Calculated properties

Task: estimate the HSE06+D3 result for Bi2Hg5Si4F36 (R-3).
Answer: net magnetic moment 0.00 μB/formula unit

Task: estimate the r²SCAN result for LaLuO3 (P3m1).
Answer: net magnetic moment 0.00 μB/formula unit

Task: estimate the r²SCAN result for Er2Mn2Fe15 (R-3m) (remark: 4f moments left out).
Answer: net magnetic moment 44.49 μB/formula unit

Q: What does r²SCAN give for Mn3Si (P63/mmc)?
A: The net magnetic moment is 2.38 μB/formula unit.

Q: What does r²SCAN give for antifluorite Li2Te (Fm-3m)?
A: The net magnetic moment is 0.00 μB/formula unit.

Q: What does r²SCAN give for ScHf3N5 (Cm)?
A: The net magnetic moment is 0.00 μB/formula unit.

Q: What does r²SCAN give for FeVTe2 (P-3m1)?
A: The net magnetic moment is 0.00 μB/formula unit.

Q: What does r²SCAN give for Er4Co2NiSi3I (P-6m2) (remark: 4f moments left out; the magnetic order is undecided)?
A: The net magnetic moment is 0.00 μB/formula unit.